Computed values

Sr₂Ag₂Al in #43
functional: r2SCAN meta-GGA
product of resistivity and electron mean free path along the least favourable axis: 38.5 ×10⁻¹⁶ Ω m²

C₁₁H₂₃FeN₂SSi₂ in #2
functional: r²SCAN+rVV10
conduction-band density-of-states effective mass: 16 m_0
effective density of states in the conduction band at 300 K: 1.6e+21 cm⁻³
gap to the next-higher conduction band in the same spin channel: 0.21 eV
hole effective mass mh*: 36 m_0
hole DOS mass mdh: 11 m_0
Nv at 300 K: 9.6e+20 cm⁻³

PuBrF in #129
functional: r²SCAN+U
Pu 6d contribution to N(EF) in states per eV per Pu atom: 0.009
Pu 5f contribution to N(EF) in states per eV per Pu atom: 0.43
Br 4p contribution to N(EF) in states per eV per Br atom: 0.004
F 2p contribution to N(EF) in states per eV per F atom: 0.002

SrSc4Pd5 in P4/mmm
functional: r²SCAN+DMFT at 600 K with a fixed double counting
smaller of the magnetic-ion shares of the valence and conduction band edge states in DMFT, taken as 0 when no gap exists or a wide band sets it: 0.00 %

Ca₃Ag₄Al₇ in #12
functional: r2SCAN meta-GGA
Ca 3d contribution to N(EF) in states per eV per Ca atom: 0.42
Ag 4d contribution to N(EF) in states per eV per Ag atom: 0.050
Al 3p contribution to N(EF) in states per eV per Al atom: 0.37

Rb₃Ag₂MgBr₉ in #164
functional: HSE06 hybrid DFT
computed band gap: 0.00 eV

Cu₂Zn₃ in #43
functional: r2SCAN meta-GGA
occupation n_3d per Cu atom: 9.8
occupied Cu 3d band center relative to the Fermi level: -3.71 eV
occupation n_3d per Zn atom: 10
occupied Zn 3d band center relative to the Fermi level: -8.13 eV

CaAgZnSi2 in I-4m2
functional: mBEEF
formation energy: -0.28 eV per atom

mozartite CaMnSiO₄(OH)
functional: r²SCAN+U and HSE06
remark: signs depend on the cell's orientation
piezoelectric strain coefficient d14: 1.0 pC/N
piezoelectric strain coefficient d25: -0.2 pC/N
piezoelectric strain coefficient d36: 1.8 pC/N

CaFeOSe in #36
functional: r²SCAN shifted to the HSE06 gap
RI at 589 nm (along a): 2.37
real part of the refractive index for E ∥ b at 589 nm: 2.21
refractive index at 589 nm for light polarized along c: 2.25

K₂Pu₂O₇ in #11
functional: r²SCAN+U
formation energy: -2.58 eV per atom

Hg₂ZnTe₃ in #119
functional: r2SCAN meta-GGA
magnetic moment per atom: 0.00 Bohr magnetons per atom